Calculated properties

monoclinic Ca2La2S5 (C2/m) by DFT (PBE) -> cell volume V (Z = 2) 508.3 Å³
orthorhombic RhO(OH) (rhodium oxyhydroxide) (Pmn21) by PBE+D3 -> cell volume V (16 atoms) 132.2 Å³
Sn2BiAsSe2S3 (Cm) by PET-OMat-S (machine-learned potential) -> cell volume V 495.0 Å³, number of formula units Z 2
trigonal NbSn2S5Se (P3m1) by r2SCAN+rVV10 -> cell volume V (9 atoms) 200.4 Å³
In2ZrN2S2 (P-6m2) by BLYP -> cell volume V (7 atoms) 133.5 Å³, volume per atom 19.07 Å³
trigonal Bi14SnTcAs8S12 (P3m1) by r2SCAN+rVV10 -> cell volume V (36 atoms) 934.2 Å³
ThFe3Co2 (P6/mmm) by r2SCAN meta-GGA -> cell volume V (Z = 1) 90.30 Å³
orthorhombic ZrNbW2N4 (Pmm2) by r2SCAN meta-GGA -> cell volume V 85.12 Å³, number of atoms in the cell 8, volume per atom 10.64 Å³
orthorhombic MnAl2O4 (manganese aluminate) (Imma) by r2SCAN+U -> cell volume V 276.1 Å³, number of atoms in the cell 28, volume per atom 9.860 Å³
rhombohedral InAlO3 (R3c) by r2SCAN meta-GGA -> cell volume V (hexagonal axes, 30 atoms) 305.2 Å³
Cs4KCuO3 (Immm) by r2SCAN meta-GGA -> cell volume V 508.0 Å³, number of atoms in the cell 18
BaGa3SbO5 (P41) by r2SCAN meta-GGA -> cell volume V 935.6 Å³, number of atoms in the cell 40
orthorhombic CdSnPSb (I212121) by DFT-LDA -> cell volume V (16 atoms) 452.9 Å³
triclinic HgGaCl4 (P-1) by HSE06+D3 -> cell volume V 352.7 Å³, number of formula units Z 2, volume per atom 29.39 Å³
orthorhombic TlBa2SmO5 (Pnma) by r2SCAN meta-GGA -> cell volume V 686.2 Å³, number of formula units Z 4
orthorhombic Nb2MoWSe8 (Pmm2) by GFN1-xTB (tight binding) -> cell volume V 222.3 Å³, number of formula units Z 1, volume per atom 18.52 Å³
tetragonal CaMg8Ni4 (I4/mmm) by r2SCAN meta-GGA -> cell volume V (Z = 2) 458.1 Å³
12R-Ba4ZrRu3O12 by DFT (PBEsol) -> cell volume V (hexagonal axes, 60 atoms) 822.9 Å³, volume per atom 13.72 Å³
CsNpPuO6 (C2/m) by r2SCAN meta-GGA -> cell volume V (Z = 4) 684.7 Å³
SiO2 (I-4) by DFT (PBE) -> cell volume V 686.4 Å³, number of formula units Z 10
trigonal ZrGe2O6 (P-31m) by r2SCAN meta-GGA -> cell volume V 94.05 Å³, number of formula units Z 1
tetragonal KNaO (P4/nmm) by r2SCAN meta-GGA -> cell volume V 97.15 Å³, number of formula units Z 2
tetragonal ZnIn2SnP4 (I-42m) by HSE06 hybrid DFT -> cell volume V 387.7 Å³, number of formula units Z 2
rhombohedral lanthanum nickel manganite by r2SCAN meta-GGA -> cell volume V (hexagonal axes, 30 atoms) 346.5 Å³